DFT results

gibbsite (aluminum hydroxide); r²SCAN+rVV10; heat capacity per unit mass at constant volume and 298 K: 1.09 J g⁻¹ K⁻¹
Sm4O4Se3 (space group Amm2, orthorhombic); r2SCAN; heat capacity per unit mass at constant volume and 298 K: 0.266 J g⁻¹ K⁻¹
LaScTeO6 (space group P-31c, trigonal); r2SCAN; heat capacity per unit mass at constant volume and 298 K: 0.416 J g⁻¹ K⁻¹
ScAsO4 (scandium arsenate) (space group Cmcm, orthorhombic); r2SCAN; heat capacity per unit mass at constant volume and 298 K: 0.584 J g⁻¹ K⁻¹
lithium barium niobium nitride Li3Ba2NbN4 (space group C2/c, monoclinic); r2SCAN; heat capacity per unit mass at constant volume and 298 K: 0.445 J g⁻¹ K⁻¹
ordered MgTe0.5S0.5 (space group R3m, rhombohedral); r²SCAN+rVV10; heat capacity per unit mass at constant volume and 298 K: 0.437 J g⁻¹ K⁻¹
monazite-type LaAsO4 (space group P21/c); r2SCAN; heat capacity per unit mass at constant volume and 298 K: 0.404 J g⁻¹ K⁻¹
KBePO4 (potassium beryllium phosphate) (space group Pna21, orthorhombic); r2SCAN; heat capacity per unit mass at constant volume and 298 K: 0.772 J g⁻¹ K⁻¹
BaS3 (barium trisulfide) (space group P21212, orthorhombic); r²SCAN+rVV10; heat capacity per unit mass at constant volume and 298 K: 0.391 J g⁻¹ K⁻¹
Sr2Al2SiO7 (space group P21); r2SCAN; heat capacity per unit mass at constant volume and 298 K: 0.563 J g⁻¹ K⁻¹
MgMo2O7 (magnesium dimolybdate) (space group P21/c, monoclinic); r2SCAN; heat capacity per unit mass at constant volume and 298 K: 0.554 J g⁻¹ K⁻¹
beryllium cadmium tin arsenide BeCdSn2As4 (space group I-42m, tetragonal); r²SCAN+rVV10; heat capacity per unit mass at constant volume and 298 K: 0.276 J g⁻¹ K⁻¹
MgZr(PO4)2·4H2O (space group P-1, triclinic); r2SCAN; heat capacity per unit mass at constant volume and 298 K: 0.878 J g⁻¹ K⁻¹
sodium neodymium selenide NaNdSe2 (space group R-3m, rhombohedral); r²SCAN+rVV10; heat capacity per unit mass at constant volume and 298 K: 0.297 J g⁻¹ K⁻¹
ZnRhF7 (space group Imma); r2SCAN; heat capacity per unit mass at constant volume and 298 K: 0.608 J g⁻¹ K⁻¹
barium cadmium sulfide BaCdS2 (space group Pnma, orthorhombic); r²SCAN+rVV10; heat capacity per unit mass at constant volume and 298 K: 0.301 J g⁻¹ K⁻¹
RbIn3S5 (space group P2/m); r²SCAN+rVV10; heat capacity per unit mass at constant volume and 298 K: 0.353 J g⁻¹ K⁻¹
ordered BaTe0.5Se0.5 (space group R-3m, rhombohedral); r²SCAN+rVV10; heat capacity per unit mass at constant volume and 298 K: 0.204 J g⁻¹ K⁻¹